Crystal & Space group & Functional & Bulk elastic modulus [GPa] \\
\hline
orthorhombic LaYGaSn & Amm2 & r2SCAN & 64 \\